Calculated properties

Q: What does r2SCAN give for Na3Mn2PuS6 (C2/m)?
A: The mean Bader charge (Na) is 0.86 e, the mean Bader charge (Mn) is 1.34 e, the mean Bader charge (Pu) is 1.93 e and the mean Bader charge (S) is -1.20 e.

Task: estimate the r²SCAN with HSE06 band edges result for a vacancy on the La sublattice in hexagonal lanthanum oxide (remark: further charges may be stable).
Answer: unpaired electrons (charge +3) 0.00, unpaired electrons (charge +2) 1, unpaired electrons (charge +1) 0.00, unpaired electrons (charge -1) 0.00 and unpaired electrons (charge -3) 0.00

Q: What does r2SCAN give for PdCu4Al2 (I4/mmm, No. 139)?
A: The interband ε2 (3 eV) is 7.7 and the interband ε2 (5 eV) is 6.0.

Q: What does r²SCAN shifted to the HSE06 gap + spin-orbit coupling give for RbPbBr2Cl (I4/mcm, No. 140)?
A: The calculated onset above band gap is 0.10 eV, the onset of direct absorption at 10 per μm is 2.92 eV, the direct absorption at 589 nm is 2.1 per μm and the efficiency of an ideal solar cell 0.5 μm thick by direct absorption is 24.7 %.

Q: What does r²SCAN+U give for Ba2FeGe2O7 (P-42_1m, No. 113)?
A: The bulk modulus is 80 GPa.

Q: What does r2SCAN give for ScHf2Rh5 (Pbam)?
A: The reflectance (450 nm) is 47 %, the reflectance (550 nm) is 52 %, the reflectance (633 nm) is 54 % and the reflectance (650 nm) is 53 %.

Task: estimate the r²SCAN+rVV10 result for InAs2Se6 (C2/c).
Answer: formation energy -0.15 eV/atom

Q: What does HSE06 give for O vacancy in Pb(OH)Cl (C2/m) (remark: further charges may be stable)?
A: The transition level above valence band (+2/0) is 1.74 eV and the transition level below conduction band (+2/0) is 2.05 eV.

Task: estimate the r2SCAN result for Pt7Zn12 (Pbam, No. 55).
Answer: bulk modulus 161 GPa

Task: estimate the r²SCAN+rVV10 result for Y5AgSe8 (F-43m).
Answer: highest phonon frequency 252 cm-1, highest longitudinal phonon frequency at gamma 252 cm-1, mean phonon frequency 134 cm-1, Debye temperature of the mean phonon frequency 257 K, widest phonon gap 0 cm-1 and zero point energy 24.9 meV/atom

Q: What does r2SCAN give for Gd2RuO5 (Pnma, No. 62)?
A: The formation energy is -2.67 eV/atom.

Task: estimate the rev-vdW-DF2 result for Ga2Bi2SeS (Cm) (1 + 1 superlattice).
Answer: formation energy -0.35 eV/atom

Q: What does HSE06 give for a substitutional Re impurity at the Mo site neighboring a H interstitial defect in 2H-molybdenum disulfide (P6_3/mmc, No. 194)?
A: The net spin moment (charge +2) is 0 μB and the net spin moment (charge 0) is 0 μB.

Task: estimate the r²SCAN shifted to the HSE06 gap result for K2RuBr2F4 (C2/m, No. 12).
Answer: calculated onset above band gap 0.14 eV, onset of direct absorption at 10 per μm 2.13 eV, direct absorption at 589 nm 6.6 per μm and efficiency of an ideal solar cell 0.5 μm thick by direct absorption 8.1 %

Task: estimate the r²SCAN+rVV10 result for Cs2PuAs2O6 (C2/m, No. 12).
Answer: exfoliation energy 9.2 meV/Å², exfoliation energy 27 meV/atom and exfoliation energy from a better stacking 11.3 meV/Å²

Task: estimate the r²SCAN+rVV10 result for Cs2BaTlSb2 (Pmc2_1, No. 26).
Answer: states at the Fermi level per eV per atom of its element (Ba 5d) 0.12, states at the Fermi level per eV per atom of its element (Tl 6s) 0.23, states at the Fermi level per eV per atom of its element (Tl 6p) 0.12, states at the Fermi level per eV per atom of its element (Sb 5s) 0.019 and states at the Fermi level per eV per atom of its element (Sb 5p) 0.32